Simulation summary

| Formula | Symmetry | Functional | Remark | Result |
|---|---|---|---|---|
| AlGaTe3 | #25 | PBEsol | - | cell volume V 309.1 Å³; number of formula units Z 2; volume per atom 30.91 Å³ |
| KNaSO4 | Cmcm | r2SCAN | - | cell volume V 397.9 Å³; number of formula units Z 4 |
| CaPdGa2Ge | I4mm | LDA | - | cell volume V (Z = 2) 183.2 Å³ |
| calcite-type ZnCO3 | - | PBEsol | - | cell volume V (hexagonal axes, 30 atoms) 279.3 Å³ |
| B3Al4As6Sb | #44 | r2SCAN | - | cell volume V (Z = 2) 546.1 Å³; volume per atom 19.50 Å³ |
| Bi2O3 | #164 | r²SCAN+rVV10 | - | cell volume V (Z = 1) 75.70 Å³; volume per atom 15.14 Å³ |
| C10H6Cl2AgI4N2 | #2 | r²SCAN+D3(BJ) | - | cell volume V (25 atoms) 448.2 Å³ |
| RbInP | C2/m | WC | - | cell volume V 337.6 Å³; number of atoms in the cell 12 |
| Ti2NbRuAl4 | #47 | SevenNet-0 (machine-learned potential) | doubtful: it relaxed to a cell whose proportions differ from the given one's by over 8% | cell volume V 126.2 Å³; number of formula units Z 1 |
| Sr2CuO4 | #139 | HSE06 | - | cell volume V (14 atoms) 181.5 Å³ |
| BaTaNO2 | P4/mmm | PBEsol | - | cell volume V (Z = 1) 68.69 Å³ |
| Nb3Cr | #166 | r2SCAN | - | cell volume V (hexagonal axes) 202.0 Å³; number of atoms in the cell 12 |
| Mo5Ge2Si3 | #123 | r²SCAN+rVV10 | - | cell volume V 142.7 Å³; number of formula units Z 1; volume per atom 14.27 Å³ |
| Na2Au3Bi5 | #36 | r²SCAN+rVV10 | - | cell volume V 1050 Å³; number of atoms in the cell 40 |
| CdZnTe2 | #156 | r2SCAN | - | cell volume V 254.7 Å³; number of formula units Z 2 |
| cubic Mn2FeGa | - | MACE-MPA-0 (machine-learned potential) | - | cell volume V (Z = 4) 196.0 Å³; volume per atom 12.25 Å³ |
| NbAg | R-3m | r²SCAN+rVV10 | - | cell volume V (hexagonal axes, 6 atoms) 104.3 Å³ |
| YIrRh2C | P4/mmm | r2SCAN | - | cell volume V 72.30 Å³; number of formula units Z 1 |
| Cs4RbCuO2Se | P4/mmm | mBEEF | - | cell volume V (9 atoms) 328.4 Å³ |
| Pt3NiGeSi3 | Pm | MACE-MPA-0 (machine-learned potential) | - | cell volume V (Z = 1) 118.7 Å³ |
| ordered Cs2.5Rb0.5AuGe4 | #6 | PBEsol | - | cell volume V (16 atoms) 552.7 Å³ |
| SbN2S2 | #12 | LDA | - | cell volume V (10 atoms) 212.6 Å³ |
| CaGa2P2 | #194 | r2SCAN | - | cell volume V (10 atoms) 209.3 Å³ |
| BaCa2MgSn2O8 | #147 | r2SCAN | - | cell volume V 203.9 Å³; number of atoms in the cell 14 |
| ZrSiC2 | #156 | PET-OMat-S (machine-learned potential) | - | cell volume V (Z = 2) 107.9 Å³ |
| Li2ScTaCo4 | #166 | PBE | - | cell volume V (hexagonal axes) 307.0 Å³; number of formula units Z 3; volume per atom 12.79 Å³ |
| CsBeF3 | #62 | HSE06 | - | cell volume V 382.8 Å³; number of formula units Z 4; volume per atom 19.14 Å³ |
| MgHg(SCN)4 | #82 | r2SCAN | - | cell volume V 570.4 Å³; number of formula units Z 2 |
| MgSnP2 | I-42d | r2SCAN | - | cell volume V 400.2 Å³; number of formula units Z 4 |
| B2 LuPd | - | HSEsol | - | cell volume V 39.44 Å³; number of formula units Z 1 |
| Mg2Hg4Se3S3 | #1 | SOGGA | - | cell volume V (12 atoms) 309.9 Å³; volume per atom 25.83 Å³ |
| Cr2PuO7 | #36 | r2SCAN | - | cell volume V 468.0 Å³; number of atoms in the cell 40 |